Simulation summary

ZnPt [P-6m2] / r2SCAN (remark: without LO-TO splitting) / ω_max(Γ) 235 cm-1
AlB2-type VB2 / PBEsol / density of states within about 0.4 eV of the Fermi energy 0.384 states/eV per atom / arithmetic mean of the Voigt and Reuss shear moduli 259.2 GPa / Young's modulus E in the Hill approximation 603.5 GPa / c11 714.2 GPa / c12 122.2 GPa / c13 132.4 GPa [experimental value: Young's modulus 510 GPa]